Computed values

Calculations on KCa2TaO5 in #71 with r2SCAN yield a static dielectric constant of 22.
Calculations on B19 WIr in #51 (under biaxial strain of +1.6% in the (001) plane) with PBEsol yield a theoretical band gap of 0.0 eV.